Simulation summary

r²SCAN predicts that PdPt3Al8 [Pm-3m, No. 221] has a volume of the conventional unit cell of 205.2 Å³, a number of atoms in the cell of 12 and a volume per atom of 17.10 Å³.
r²SCAN predicts that yttrium zirconate [P-1, No. 2] has a cell volume (Z = 1) of 144.5 Å³.